Formula  Space group  Theory  Volume of the unit cell [Å³]  Number of atoms in the cell  Volume per atom [Å³]
HgCdSTe  P3m1, no. 156  DFT-PBEsol  118.3  4  29.58